Simulation summary

Calculations on Cs3IrH6 (space group Fm-3m) with GGA-PBEsol yield a shear modulus (Hill average) of 12.93 GPa, a Young's modulus (Hill average) of 32.82 GPa, an elastic constant C11 of 45.56 GPa, an elastic constant C12 of 12.85 GPa and an elastic constant C44 of 11.04 GPa.
Calculations on PtRhCo8 (space group P4/m) (+2% biaxial strain in the (001) plane) with GGA-PBEsol (remark: doubtful) yield an energy relative to the unstrained cell of 6.863 meV/atom.
Calculations on Rb2TiTeO6 (space group R3) (at T = 600 K) with r²SCAN yield a lattice thermal conductivity within one 100 nm grain (a) of 1.8 W/(m K), a lattice thermal conductivity within one 100 nm grain (b) of 1.8 W/(m K) and a lattice thermal conductivity within one 100 nm grain (c) of 0.85 W/(m K).
Calculations on Al(111) on a trigonal SiO2(01-11) substrate with r2SCAN+rVV10 yield a shortest distance across of 1.74 Å and an interface dipole of -1.12 eV.
With r2SCAN, with independent particles, we obtain for W4Re3CN2 (space group P3m1) a film's extinction coefficient k at 365 nm of 2.54 and a film's refractive index n at 365 nm of 4.20.
Calculations on MgLa2TiO6 (space group R-3) with TM (remark: doubtful) yield a mean electron mass of 2.21 electron masses.
With r²SCAN, we obtain for Ca3In2Sn4 (space group C2/m) a states at the Fermi level per eV per atom of its element (Ca 3d) of 0.11, a states at the Fermi level per eV per atom of its element (In 5s) of 0.079, a states at the Fermi level per eV per atom of its element (In 5p) of 0.089, a states at the Fermi level per eV per atom of its element (Sn 5s) of 0.026 and a states at the Fermi level per eV per atom of its element (Sn 5p) of 0.17.
With r2SCAN+U, we obtain for Fe2CrVO6 (space group R3) a net moment of 0.50 μB per atom.
With r2SCAN+rVV10, we obtain for InSb(110) on a CaCrO4(100) substrate a work of separation of 0.48 J/m², a shortest distance across of 2.29 Å and an interface dipole of -0.48 eV.
With r2SCAN+rVV10, we obtain for BiInWSe5 (space group P3) a volume of 25.5 Å³ per atom.
With r2SCAN+U+rVV10, we obtain for KTl2VCl5 (space group Immm) a volume of 28.6 Å³ per atom.
Calculations on Ni3Rh3Ir2 (space group C2/m) with r2SCAN + spin-orbit coupling yield a magnetic anisotropy constant of 1.27 MJ/m³, a magnetic anisotropy energy of 0.20 meV per magnetic atom, a magnetic anisotropy field of 7.8 T, a magnetic hardness parameter of 3.10, a bound on the energy product of 33 kJ/m³ and a spin magnetisation of 0.41 T.
Calculations on NaIn3P2Te2 (space group P-4m2) (at the lattice parameters of AgIn3P2Te2) with r²SCAN (remark: without LO-TO splitting) yield a top optical phonon of 324 cm⁻¹.
With r²SCAN, we obtain for Sc6PdZn3 (space group P2_1/m) a volume of 19.5 Å³ per atom.
With PET-OMat-S (machine-learned potential), we obtain for Au3Bi5Sb (space group P31m) (remark: without LO-TO splitting) a top optical phonon of 141 cm⁻¹.
Calculations on a (0 0 1)-oriented Ba4Bi2O surface (space group I4mm) with r2SCAN+rVV10 yield a surface energy of 0.43 J/m².
Calculations on Pnma MoO3(100) on F-43m BeSe(110) with r2SCAN+rVV10 yield a work of separation of 0.52 J/m², a shortest distance across of 1.61 Å and an interface dipole of 0.59 eV.
With PET-MAD-S 1.6 (machine-learned potential), we obtain for PtPd3P (space group C2/m) a lowest optical phonon at the zone centre (negative if imaginary) of 13.82 cm⁻¹.
With r2SCAN + spin-orbit coupling, we obtain for zinc diarsenide (ZnAs2) (space group P2_1/c) (remark: The undoped crystal's own electrons and holes change the coefficient by 10 μV/K or more up to 10¹⁸ per cm³ at 600 K and up to 10¹⁹ at 900 K, and the second set's often at heavier doping and lower temperature too. Those values hang on the gap, and on giving electrons and holes the same relaxation time. r2SCAN usually makes a gap too narrow. HSE06 gives these bands a gap of 0.91 eV) a undoped Seebeck coefficient with scattering by density of states (300 K) of -788 μV/K, a undoped Seebeck coefficient with scattering by density of states (600 K) of -393 μV/K and a undoped Seebeck coefficient with scattering by density of states (900 K) of -248 μV/K.
Calculations on Nb3BeC (space group Cmcm) with r²SCAN yield a net moment of 0.00 μB per atom.
Calculations on ordered Hf2Te2.5S0.5 (space group C2/m) with r²SCAN yield an energy of formation of -1.02 eV per atom.
Calculations on BaSrCa2Sb2O (space group I4mm) (at T = 300 K) with r2SCAN+rVV10 yield a lattice thermal conductivity (a) of 5.0 W/(m K), a lattice thermal conductivity (b) of 5.0 W/(m K) and a lattice thermal conductivity (c) of 1.8 W/(m K).
With r²SCAN, we obtain for CaLaCrMoO6 (space group Pc) a Curie temperature of 315 K, a mean field temperature of 432 K, a Curie Weiss temperature of -356 K, a magnon bandwidth of 131 meV, a spin wave stiffness of 1240 meV Å² and an exchange stiffness of 4.1 pJ/m.
Calculations on rock-salt thulium phosphide with r2SCAN + spin-orbit coupling (remark: The undoped crystal's own electrons and holes change the coefficient by 10 μV/K or more up to 10²¹ per cm³ at 300 K, up to 10²¹ at 600 K and up to 10²¹ at 900 K, and the second set's often at heavier doping and lower temperature too. Those values, of which some even have their sign reversed, hang on the overlap, and on giving electrons and holes the same relaxation time. r2SCAN can close a real gap. In the DFT code and without spin-orbit coupling, HSE06 gives these bands no gap) yield a undoped Seebeck coefficient with scattering by density of states (300 K) of -5 μV/K, a undoped Seebeck coefficient with scattering by density of states (600 K) of -10 μV/K and a undoped Seebeck coefficient with scattering by density of states (900 K) of -15 μV/K.